First-principles data

Crystal  Functional  Remark  Valence band offset (bottom layer relative to the top layer) [eV]
GaS/SnS heterobilayer  r2SCAN+rVV10 with HSE06 band edges  this method failed a lab check: barrier for holes  1.74
GeH/HfSe2 heterobilayer  r2SCAN+rVV10 with HSE06 band edges  unreliable, as it has next to no gap; this method failed a lab check: barrier for holes  -0.718
SnS2/WSe2 heterobilayer  r2SCAN+rVV10 with HSE06 band edges  this method failed a lab check: barrier for holes  2.09
GaSe on Mo0.25W0.75Se2  r2SCAN+rVV10 with HSE06 band edges  this method failed a lab check: barrier for holes  1.00
MoSeS on ZrSeS  r2SCAN+rVV10 with HSE06 band edges  this method failed a lab check: barrier for holes  0.0604
phosphorene/PtSe2 heterobilayer  r2SCAN+rVV10 with HSE06 band edges  this method failed a lab check: barrier for holes  -0.416
BiITe on PtSeS  r2SCAN+rVV10 with HSE06 band edges  this method failed a lab check: barrier for holes  -0.800
MoSi2N4/Mo0.25W0.75Te2 heterobilayer  r2SCAN+rVV10 with HSE06 band edges  this method failed a lab check: barrier for holes  1.216
PtSTe/MoSSe heterobilayer  r2SCAN+rVV10 with HSE06 band edges  this method failed a lab check: barrier for holes  -0.577
ZrSe2/Mo0.25W0.75Te2 heterobilayer  r2SCAN+rVV10 with HSE06 band edges  unreliable, as it has next to no gap; this method failed a lab check: barrier for holes  1.007
In2Se3-tet/GeS heterobilayer  r2SCAN+rVV10 with HSE06 band edges  this method failed a lab check: barrier for holes  0.0174
PtTe2/GaS heterobilayer  r2SCAN+rVV10 with HSE06 band edges  this method failed a lab check: barrier for holes  -2.295
PtSTe/InSe heterobilayer  r2SCAN+rVV10 with HSE06 band edges  this method failed a lab check: barrier for holes  -1.446
BiOCl/PtTe2 heterobilayer  r2SCAN+rVV10 with HSE06 band edges  unreliable, as it has next to no gap; this method failed a lab check: barrier for holes  3.59
Mo0.5W0.5Te2/SnSe2 heterobilayer  r2SCAN+rVV10 with HSE06 band edges  unreliable, as it has next to no gap; this method failed a lab check: barrier for holes  -1.25
MoSeS/Cu2WS4 heterobilayer  r2SCAN+rVV10 with HSE06 band edges  this method failed a lab check: barrier for holes  -0.0488
PtSeS/ZrS2 heterobilayer  r2SCAN+rVV10 with HSE06 band edges  this method failed a lab check: barrier for holes  -0.248
PtSeS/WTe2 heterobilayer  r2SCAN+rVV10 with HSE06 band edges  unreliable, as it has next to no gap; this method failed a lab check: barrier for holes  1.786